Simulation summary

- rhombohedral hafnium(IV) sulfide (HfS<sub>2</sub>) (space group R-3m): r²SCAN+rVV10 density 5.87 g/cm³, cohesive energy (E<sub>coh</sub>) 6.08 eV/atom [experiment: HfS2 (P-3m1): density 6.03 g/cm³]
- a-LaHfO<sub>x</sub>N<sub>y</sub> (La:Hf = 54:46, O:N = 85:15): r²SCAN+rVV10 (remark: a learned potential made the glass) density 7.68 g/cm³
- V2SiSe5 (space group P-1): r²SCAN+rVV10 density 4.74 g/cm³, ΔE vs. competing phases 40 meV per atom, cohesive energy (E<sub>coh</sub>) 4.30 eV/atom, DOS(E<sub>F</sub>) 0.18 per eV per atom
- rhombohedral BiAlO<sub>3</sub>: DFT-r2SCAN density 8.49 g/cm³, ΔE vs. competing phases 52 meV per atom, cohesive energy (E<sub>coh</sub>) 5.13 eV/atom [experiment: density 8.201 g/cm³ (perovskite, from unit-cell volume)]